Formula & Space group & Theory & Remark & Result \\
\hline
Li$_{3}$Ni$_{7}$TiO$_{11}$ & P1 & harmonic phonons (r²SCAN, with PBEsol+U's Born charges) & - & vibrational entropy S$_{vib}$ at 298 K (r2SCAN) 385 J/(mol K); harmonic heat capacity at 298 K by r2SCAN 431 J/(mol K); highest optical phonon frequency at the Gamma point calculated with r2SCAN without LO/TO splitting 624 1/cm; lowest zone-centre optical mode frequency calculated with r2SCAN (negative if imaginary) 149 1/cm; mean vibrational frequency from the r²SCAN functional 343 1/cm; zero-point energy (r2SCAN) 63.8 meV atom⁻¹ \\
Ca2Ni6GeC & R-3m & r²SCAN & - & distance to the convex hull 0.0 meV atom⁻¹; E$_{coh}$ per atom 4.62 eV/atom; density of states at the Fermi level 0.41 per eV per atom; bare electronic specific heat coefficient γ 9.6 mJ/(mol K²); crystallographic density D$_{x}$ 6.18 g/cm^3 \\
half-Heusler MgCuSb & - & GGA-PBEsol & - & average linear CTE at 300 K 15.80 ppm/°C; Grüneisen γ(300 K) 1.756; isobaric heat capacity C$_{p}$ at T = 300 K 73.02 J/(mol K); entropy at 298.15 K 102.63 J/(mol K) \\
Ba$_{2}$Zn$_{2}$Al & C2/m & r²SCAN & - & distance to the convex hull 44 meV atom⁻¹; E$_{coh}$ per atom 2.32 eV/atom; density of states at the Fermi level 0.82 per eV per atom; bare electronic specific heat coefficient γ 9.65 mJ/(mol K²); crystallographic density D$_{x}$ 4.62 g/cm^3 \\
amorphous germanium-sulfur (18 at.% Ge and 82 at.% S) & - & r²SCAN+rVV10 & a learned potential made the glass & S$_{vib}$(300 K) 3.76 k_B per atom; zero-point energy (ZPE) 43.4 meV atom⁻¹ \\
Ca2MgAg3Zn4 & P-4m2 & r²SCAN & - & distance to the convex hull 70 meV atom⁻¹; E$_{coh}$ per atom 2.23 eV/atom; density of states at the Fermi level 0.50 per eV per atom; bare electronic specific heat coefficient γ 11.7 mJ/(mol K²); crystallographic density D$_{x}$ 5.60 g/cm^3 \\
LaPd$_{2}$Al$_{4}$Si & P4/nmm & r²SCAN & - & distance to the convex hull 0.0 meV atom⁻¹; E$_{coh}$ per atom 4.69 eV/atom; density of states at the Fermi level 0.38 per eV per atom; bare electronic specific heat coefficient γ 7.20 mJ/(mol K²); crystallographic density D$_{x}$ 5.47 g/cm^3 \\
Y$_{2}$Fe$_{2}$Al$_{2}$C & C2/m & r²SCAN & - & distance to the convex hull 73 meV atom⁻¹; E$_{coh}$ per atom 4.96 eV/atom; density of states at the Fermi level 0.41 per eV per atom; bare electronic specific heat coefficient γ 6.86 mJ/(mol K²); crystallographic density D$_{x}$ 4.87 g/cm^3 \\